## MnCs3O4 [P2_1/m, #11]
r²SCAN+U results
unit cell volume: 365.8 Å³
number of formula units Z: 2